Computed values

r²SCAN gives rhombohedral Ba₂Mg₆AgAl (R-3m, No. 166) a cell volume V (hexagonal axes, Z = 3) of 891.3 Å³.
r²SCAN gives rhombohedral Ba₄Pd₃NbO₁₂ (R-3m, No. 166) a cell volume V (hexagonal axes) of 847.2 Å³, a number of formula units Z of 3 and a volume per atom of 14.12 Å³.
r²SCAN+SOC predicts that orthorhombic Ta₂TiW₅ (Pmm2, No. 25) has a cell volume V of 133.2 Å³ and a number of formula units Z of 1.
PBEsol predicts that Bi2Ge2O7 (C2/m) has a unit cell volume (22 atoms) of 326.8 Å³.